We ran r²SCAN+rVV10 on Cmcm ScGe$_2$(021)/P4/mmm TiAl(110) and found that its work of interfacial separation is 2.85 J/m^2, its minimum interfacial distance is 2.52 angstrom and its Φ(ScGe$_2$) − Φ(TiAl) is 0.49 eV.

We ran r²SCAN+rVV10 on R$\bar{3}$m Bi$_2$GeTe$_4$(0001)/P$\bar{3}$m1 SrMg$_2$As$_2$(0001) and found that its work of interfacial separation is 0.472 J/m^2, its minimum interfacial distance is 2.95 angstrom and its interfacial dipole is 0.371 eV.

We ran r²SCAN+rVV10 on R-3m Ba3V2O8(01-15) on R-3m Ba3As2O8(01-15), fit 2 and found that its work of interfacial separation is 1.60 J/m^2, its minimum interfacial distance is 2.58 angstrom and its interfacial dipole is 0.0256 eV.

We ran r²SCAN+rVV10 on Fddd TiGe$_2$(111)/Pnma Ca$_2$Sn(100) (remark: this method failed a lab check: work of separation) and found that its work of interfacial separation is 1.32 J/m^2.

When Fm$\bar{3}$m ZrN(100)/C2/m NbTe$_2$(20$\bar{1}$) is calculated with r²SCAN+rVV10, the work of interfacial separation is 1.47 J/m^2, the minimum interfacial distance is 2.96 angstrom and the Φ(ZrN) − Φ(NbTe$_2$) is -2.97 eV.

We ran r²SCAN+rVV10 on an Au(111)/CeO$_2$(111) (fluorite structure) stack (remark: this method failed a lab check: a work of adhesion's change between two substrates) and found that its work of separation (WoS) is 0.77 J/m^2, its W$_{ad}$ (capped at 2γ_metal) is 0.77 J/m^2 and its contact angle is 112 °.

We ran r²SCAN+rVV10 on Pm$\bar{3}$m ScAl$_3$(111)/P$\bar{3}$m1 La$_2$O$_3$(0001) (remark: this method failed a lab check: work of separation) and found that its work of interfacial separation is 1.06 J/m^2.

We ran r²SCAN+rVV10 on P63mc CdS(10-10) on P63/m Ca5P3O12F(11-20) and found that its work of interfacial separation is 0.778 J/m^2, its minimum interfacial distance is 2.23 angstrom and its interfacial dipole is 1.49 eV.

When Fm$\bar{3}$m Co(100)/Pm$\bar{3}$m LaPb$_3$(100) is calculated with r²SCAN+rVV10, the work of interfacial separation is 2.39 J/m^2, the minimum interfacial distance is 2.80 angstrom and the Φ(Co) − Φ(LaPb$_3$) is 1.09 eV.

We ran r²SCAN+rVV10 on P$\bar{3}$m1 MgI$_2$(0001)/R$\bar{3}$m Bi$_2$GeTe$_4$(0001) and found that its work of interfacial separation is 0.222 J/m^2, its minimum interfacial distance is 4.19 angstrom and its interfacial dipole is -0.172 eV.

We ran r²SCAN+rVV10 on P-3m1 TiSe2(0001) on R3m Sb2TeSe2(0001) (remark: this method failed a lab check: work of separation) and found that its work of interfacial separation is 0.31 J/m^2.

We ran r²SCAN+rVV10 on F$\bar{4}$3m AlAs(100)/I$\bar{4}$2m Cu$_2$CdGeSe$_4$(001) and found that its work of interfacial separation is 1.40 J/m^2, its minimum interfacial distance is 2.35 angstrom and its interfacial dipole is 1.21 eV.